According to GGA-PBEsol, IrCo3Al4 [P4/mmm, tetragonal] has a lowest zone-center optical phonon frequency (negative if imaginary) of 103.6 1/cm.

At the rev-vdW-DF2 level, ZrAgIn2 [P4/mmm, tetragonal] shows a lowest zone-center optical phonon frequency (negative if imaginary) of 90.60 1/cm.

At the r²SCAN level, gold (Au) [I4/mmm, tetragonal] shows a mean Bader atomic volume of gold of 17.7 Å^3.

At the r2SCAN+U level, TlCr2SnO8 [C2/m, monoclinic] shows a saturation magnetization of 0.060 T and a DOS spin polarization at EF of 100 %.

At the r²SCAN level, YbPtSn [P-62m, hexagonal] shows a 5d-projected local density of states at the Fermi level per eV per ytterbium atom of 0.53, a 4f-projected local density of states at the Fermi level per eV per ytterbium atom of 1.63, a 5d-projected local density of states at the Fermi level per eV per platinum atom of 0.26, a 5s-projected local density of states at the Fermi level per eV per tin atom of 0.026 and a 5p-projected local density of states at the Fermi level per eV per tin atom of 0.69.

At the r2SCAN+U level, CuPdPuO6 [P-1, triclinic] shows a size of the spin moment per copper atom with spin-orbit interaction included of 0.67 μB, a size of the spin moment per plutonium atom with spin-orbit interaction included of 1.75 μB and a total spin moment (SOC included) of 1.88 μB per formula unit.

At the r²SCAN level, La2Ni3PtSn4 [P-4m2, tetragonal] shows a cell volume per atom of 21 Å^3/atom.

According to HSE, a Ca–O defect pair (Ca_Al–O_N) in aluminium nitride (AlN) has a trap level Et − Ev (+1/0) of 0.52 eV and a trap depth Ec − Et (+1/0) of 5.08 eV.

At the r²SCAN level, La2Mg3N4 [P2_1/m, monoclinic] shows a cell volume per atom of 15 Å^3/atom.

At the r2SCAN+rVV10 level, C15H22O [P2_1, monoclinic] shows a first-order pressure coefficient of the electronic gap of 2.0 meV/GPa, a calculated band gap volume deformation potential of -0.02 eV, a calculated hydrostatic deformation potential of the lowest direct gap (dE/d ln V) of -0.11 eV and a modulus of hydrostatic compression of 11.7 GPa.

According to r²SCAN, Ta2Pd4Pt [C2/m, monoclinic] has a 5d-projected local density of states at the Fermi level per eV per tantalum atom of 0.79, a 4d-projected local density of states at the Fermi level per eV per palladium atom of 0.19 and a 5d-projected local density of states at the Fermi level per eV per platinum atom of 0.28.

At the r²SCAN level, Y2NiCu3Ge4 [P-4m2, tetragonal] shows an interband ε2 at 3 eV of 13 and an interband ε2 at 5 eV of 11.

At the r²SCAN level, ordered YGa0.75Al0.25 [Pmm2, orthorhombic] shows a mean Bader atomic volume of yttrium of 18.2 Å^3, a mean Bader atomic volume of gallium of 31.2 Å^3 and a mean Bader atomic volume of aluminum of 27.6 Å^3.

According to r²SCAN, CuMgVO4 [Cmcm, orthorhombic] has a gravimetric heat capacity (T = 300 K) of 0.671 J/(g K).

According to HSE, LaAu3B [Pm-3m, cubic] has an enthalpy of formation of -0.3 eV atom⁻¹.

At the r²SCAN level, Pd8CuAs2 [Cm, monoclinic] shows a zz component of the Cu electric-field-gradient tensor in its principal axis system of 1.41 ×10²¹ V/m², a η of the EFG at Cu of 0.25, an absolute value of eQV_zz/h at the copper nucleus of 7.48 MHz, a highest zero-field quadrupole resonance frequency of the Cu nuclei of 3.78 MHz, a zz component of the As electric-field-gradient tensor in its principal axis system of -4.03 ×10²¹ V/m² and a η of the EFG at As of 0.90.

At the PBEsol+DMFT level, Sc2TiN3 [P-3m1, trigonal] (with the lattice vectors of Sc2HfN3) shows a largest long-lived d-shell local moment in the paramagnetic state of 0.073 μB, a largest instantaneous d-shell magnetic moment of 1.372 μB and a quasiparticle mass enhancement of 1.145.

At the HSE06 with spin–orbit coupling level, electrons in the conduction band of strontium magnesium molybdenum oxide (Sr2MgMoO6) [I4/m, tetragonal] shows an absolute Seebeck coefficient S(T = 900 K) at doping level N = 1e+18 cm⁻³ of -786 μV/K, an absolute Seebeck coefficient S(T = 900 K) at doping level N = 1e+19 cm⁻³ of -588 μV/K, an absolute Seebeck coefficient S(T = 900 K) at doping level N = 1e+20 cm⁻³ of -390 μV/K and an absolute Seebeck coefficient S(T = 900 K) at doping level N = 1e+21 cm⁻³ of -200 μV/K.

At the Boltzmann equation in r2SCAN+D4 level, Tb2NCl2 [P-3m1, trigonal] (remark: without scattering by electrons; metallic, and in good metals electrons carry most of the heat; the lattice part leaves out scattering by electrons, so may be too high) shows an average lattice thermal conductivity at 300 K from the Boltzmann transport equation with r2SCAN of 12.18 W/(m K).

According to HSE, a F-for-O substitution in a-AlSiO (atomic ratio Al:Si:O = 25:12.5:62.5) (remark: this method failed its lab check; a learned potential made the glass; HSE06 spreads holes too much in silica) has a site-to-site standard deviation of the ε(0/-1) transition level relative to the valence band maximum of 0.96 eV and a site-to-site standard deviation of the ε(+1/-1) transition level relative to the valence band maximum of 0.45 eV.

According to r2SCAN+U, SrMn3(P2O7)2 [P21/c] has a one-dimensional r.m.s. amplitude of vibration of strontium atoms at 0 K of 0.043 Å, a one-dimensional r.m.s. amplitude of vibration of manganese atoms at 0 K of 0.045 Å, a one-dimensional r.m.s. amplitude of vibration of phosphorus atoms at 0 K of 0.041 Å and a one-dimensional r.m.s. amplitude of vibration of oxygen atoms at 0 K of 0.059 Å.

According to HSE, a F–Si defect pair (F_O–Si_Ga) in β-gallia has a pairing energy for Fermi level at the host's own trapped hole's level (positive = bound) of -0.72 eV, a pairing energy for Fermi energy at mid-gap (positive = bound) of -0.72 eV, a pairing energy for Fermi energy at the conduction band edge (positive = bound) of -0.72 eV and a pairing energy for neutral defects (positive = bound) of -0.72 eV.

At the HSE level, a Mg-for-Ga substitution in Ga5As3Se3 [Pmm2, orthorhombic] (Wyckoff position 2g (0, 0.34, 0.01)) (remark: further charges may be stable) shows a trap level Et − Ev (+1/0) of 0.27 eV, a trap depth Ec − Et (+1/0) of 1.20 eV, a trap level Et − Ev (0/−1) of 0.44 eV and a trap depth Ec − Et (0/−1) of 1.03 eV.

At the r2SCAN+rVV10 with HSE06 band edges level, a vacant O site in ε-molybdic oxide (defect on 2e at 0.6, 0.25, 0.18, at the chemical potentials of the phases the host would decompose to) (remark: further charges may be stable) shows a defect formation energy with EF halfway between the VBM and CBM of 0.40 eV.

At the r²SCAN level, Gd3In [Pm-3m, cubic] shows an interband ε2 at 3 eV of 8.6 and an interband ε2 at 5 eV of 7.0.

At the r2SCAN+rVV10 level, SrCaNI [R3m, rhombohedral] shows a minimum Ca–N interatomic distance of 2.53 Å, a minimum Sr–N interatomic distance of 2.61 Å and a minimum Ca–I interatomic distance of 3.28 Å.

At the r²SCAN level, Cu2SiS3 [Cmc21] shows a highest thickness-shear piezoelectric coupling K² of 0.1 %, a maximum effective transverse piezoelectric coefficient e31,f of 0.12 C m⁻² and a max. energy harvesting FoM of 0.2 GPa.

According to GW (G₀W₀@HSE06), CuPt-ordered In0.5Ga0.5As has a calculated VBM–CBM gap of 0.7 eV. Measurements on In0.5Ga0.5As (alloy) find a band gap of 0.8 eV (polycrystal, 100 K, direct, n = 5e16 to 2.5e18 cm-3, photoconductivity).

According to r²SCAN, Fe2NbAl [P4/mmm] has a DOS(EF) of 0.37 per eV per atom.

At the r2SCAN+rVV10 level, dipotassium diselenide (K2Se2) [P-62m, hexagonal] shows a mean force-constant self-term for K of 34 N/m and a mean force-constant self-term for Se of 80 N/m.

According to GGA-PBEsol, the (10-10) surface of YScPt [P-62m] (18.3 Å film) has a vacuum work function of 2.9 eV.

According to HSE03, CaCu4In [F-43m, cubic] (+1.5% [001] uniaxial strain, lateral dimensions fixed) has a lowest zone-center optical phonon frequency (negative if imaginary) of 94.18 1/cm.